Calculations on Sr7W4O19 (C2/m, #12) with DFT-r2SCAN (remark: has imaginary modes) yield an electronic permittivity of 4.24, a refractive index of 2.06, a birefringence of 0.082, a reflectance below the gap of 0.120, an electronic polarisability of 49.3 Å³ per formula unit and a highest polar longitudinal frequency of 888 cm-1.
With DFT-PBEsol, we obtain for Cs2LiAlCl6 (Fm-3m, #225) a formation energy of -1.87 eV per atom.
Calculations on SnSiO4 (Cmcm, #63) with r²SCAN+rVV10 yield a magnetic moment of 0.00 μB per atom.
With DFT-r2SCAN, we obtain for Y4Mg3Zn (Im-3m, #229) a volume of 26.3 Å³ per atom.
Calculations on Rh2InSn2 (Pmmn) with DFT-r2SCAN yield an electrons per atom (filled shells, Sn 5s) of 1.3, a band centre from the Fermi level (filled shells, Sn 5s) of -7.95 eV, an electrons per atom (filled shells, Sn 5p) of 2.5 and a band centre from the Fermi level (filled shells, Sn 5p) of -3.82 eV.
Calculations on P6_3mc GaN(10-10) covered by Pm-3m ZrRu(100) with r²SCAN+rVV10 yield a shortest distance across of 2.16 Å and an interface dipole of -0.0802 eV.
Calculations on Al2SnSe4 (Cccm, #66) with r²SCAN+rVV10 yield a mean Bader charge (Al) of 2.22 e, a mean Bader charge (Sn) of 1.06 e and a mean Bader charge (Se) of -1.38 e.
With r²SCAN+U and HSE06, we obtain for MnScWO6 (P4_2nm, #102) (remark: has imaginary modes) an electronic permittivity of 5.18, a refractive index of 2.28, a birefringence of 0.211, a reflectance below the gap of 0.152, an electronic polarisability of 14.1 Å³ per formula unit and a highest polar longitudinal frequency of 856 cm-1.